{"formula": "Sr2ZnS3", "sg": "Pnma", "case": "Li on Sr's site, site 4c at 0.24 0.25 0.96", "xc": "HSE06 hybrid DFT", "remark": "further charges may be stable", "(+/−) CTL above the VBM [eV]": 0.57, "(+/−) CTL below the CBM [eV]": 2.81}
{"formula": "Pt5Pd3", "sg": "P4/mmm", "case": "(110) slab, 7.8 Å film", "xc": "EAM (force field)", "E_surf [J m⁻²]": 2.1}
{"formula": "CoNiSn2", "sg": "P2/m", "xc": "r2SCAN meta-GGA", "elastic stiffness C11 [GPa]": 192, "elastic stiffness C12 [GPa]": 53.7, "elastic stiffness C13 [GPa]": 90.7, "elastic stiffness C22 [GPa]": 233, "elastic stiffness C23 [GPa]": 67.7, "elastic stiffness C33 [GPa]": 207}
{"formula": "Pb2SnSiP4", "sg": "I-4", "xc": "r2SCAN meta-GGA", "volume [Å³/atom]": 25}
{"formula": "ZnGeAsP", "sg": "Cc", "case": "germanium-site aluminum", "xc": "r²SCAN with HSE06 band edges", "(0/−) CTL above the VBM [eV]": 0.03, "(0/−) CTL below the CBM [eV]": 1.58}
{"formula": "Sc2Zr3In3", "sg": "Pmmm", "xc": "r2SCAN meta-GGA", "plasma energy ħω_p [eV]": 2.21, "root-mean-square Fermi velocity [×10⁵ m/s]": 2.22, "ρλ [×10⁻¹⁶ Ω m²]": 25.0, "plasma frequency along the direction where it is lowest [eV]": 1.90, "largest principal value of ω_p [eV]": 2.61, "ρ_0λ along the best axis [×10⁻¹⁶ Ω m²]": 19.4}
{"formula": "Ti3Te", "sg": "Pm-3m", "case": "(111) slab, 14.1 Å film", "xc": "DFT-LDA", "mean density of states in a window of roughly ±0.2 eV centred on E_F [states/eV per atom]": 1.276}
{"formula": "K3AuI2", "sg": "Immm", "xc": "HSE06 hybrid DFT", "theoretical bandgap energy [eV]": 4.0}
{"formula": "Tl2FeF5", "sg": "P4/mmm", "xc": "r²SCAN+U shifted to the HSE06 gap", "energy at which direct absorption first reaches 1 per micrometre [eV]": 4.38, "theoretical absorption edge offset above E_g [eV]": 0.26, "energy at which direct absorption first reaches 10 per micrometre [eV]": 4.70, "optical absorption coefficient for vertical transitions at a wavelength of 589 nm [per μm]": 0.00, "η_max of an ideal 0.5 μm thick solar cell (direct transitions only) [%]": 0.0}
{"formula": "Ce2Rh4Pt2B", "sg": "P4/mmm", "case": "(111) slab", "xc": "r2SCAN meta-GGA", "WF [eV]": 3.7}
{"formula": "Sc1.5In0.5Si2O7", "sg": "C2/m", "case": "random alloy", "xc": "r2SCAN meta-GGA", "⟨d_NN(Sc–O)⟩ [angstrom]": 2.13, "⟨d_NN(In–O)⟩ [angstrom]": 2.17}
{"formula": "NbFeGe", "sg": "Amm2", "xc": "r2SCAN meta-GGA", "number of electrons in occupied 4p states per Ge atom": 3.1, "mean energy of the filled germanium 4p states measured from the Fermi level [eV]": -4.12}